Calculated properties

| Formula | Space group | Case | Method | Remark | γ_surf [J m-2] |
|---|---|---|---|---|---|
| (01-17)-oriented Si2C2H surface | P3m1 | - | r2SCAN+rVV10 | may be polar | 2.60 |
| (101)-oriented Ca2Pd2Ag surface | Immm | terminated by half a layer of Ag, with Ca beneath | r2SCAN | - | 0.97 |
| (104)-oriented ThCr2Si2-type LaIr2Si2 surface | - | - | r2SCAN | - | 1.61 |
| (111)-oriented CuTa2O6 surface | P42/mnm | - | r2SCAN | may be polar | 1.11 |
| (010)-oriented Ir3Zn2Ga surface | Cmmm | 6.4 Å thin film | SevenNet-0 (machine-learned potential) | - | 1.65 |
| (1-11)-oriented PdSe2I6 surface | P-1 | - | r2SCAN+rVV10 | - | 0.18 |
| (100)-oriented ZnIn2Te4 surface | I-4 | - | r2SCAN+rVV10 | - | 0.51 |
| (001)-oriented TaWN surface | P4/nmm | - | r2SCAN | - | 1.48 |
| (110)-oriented LaNi4O(AsO3)(AsO4)2 surface | P1 | - | r2SCAN | may be polar | 0.68 |
| (211)-oriented Sc2MgGa2 surface | P4/mbm | - | r2SCAN | - | 1.33 |
| (001)-oriented KTlRe2O8 surface | Pmn21 | - | r2SCAN | - | 0.17 |
| Ag8Ga7AlO16 | R-3m | (11-20) surface | r2SCAN | - | 1.09 |
| (211)-oriented CsHgBr3 surface | Pm-3m | - | r2SCAN+rVV10 | - | 0.19 |
| Be2PoTe | Pna21 | (110) surface | r2SCAN+rVV10 | - | 0.48 |
| (20-1)-oriented Tl3PmS3 surface | P21/m | - | r2SCAN+rVV10 | - | 0.27 |
| (11-20)-oriented Hf2ZrN2 surface | R3m | 11.2 Å thin film | vdW-DF-cx | doubtful: it includes the strain energy of another functional's geometry | 2.72 |
| (211)-oriented Fe3Ni surface | Pm-3n | - | r2SCAN | - | 2.31 |
| (111)-oriented A15 V3Ga surface | - | terminated by half a layer of Ga, with 3 V beneath | r2SCAN | - | 2.42 |
| calcio-olivine (Ca2SiO4) | - | (010) slab | r2SCAN | - | 1.20 |
| (221)-oriented BaBiO3 surface | Pm-3m | - | r2SCAN | perhaps lowered by a distortion | 0.61 |
| (100)-oriented MgGa2O4 surface | Pnma | - | r2SCAN | - | 1.25 |
| (201)-oriented LaNb2O6 surface | Pnma | - | r2SCAN | - | 0.97 |
| (110)-oriented RuPtNi2Al2 surface | P4mm | 9.9 Å thin film | optB86b-vdW | doubtful: it includes the strain energy of another functional's geometry | 2.10 |
| Sr2Ca(BO3)2 | C2/m | (11-2) surface, ending in O over SrO | r2SCAN | - | 0.55 |